- KMg4(BO3)3 (P2/c): r²SCAN, of the electrons alone, at long wavelengths optical refractive index 1.515, linear birefringence 0.057
- Co3Cu4 (R-3m), +1% biaxial strain in the (0001) plane: PET-OMat-S (machine-learned potential) mean atomic volume 11.5 Å³/atom